## Ba2V2Te2O11 in P21/m
DFT-r2SCAN results
ε_inf: 3.74
lattice contribution to the static dielectric constant: 12.5
n: 1.93
birefringence δ: 0.139
R (below Eg): 0.101
electronic polarizability: 31.7 Å³ per formula unit

## Sr3IrO6 in P21/c
DFT-HSE06 results
ε_inf: 4.59
n: 2.14
birefringence δ: 0.048
R (below Eg): 0.132
electronic polarizability: 19.1 Å³ per formula unit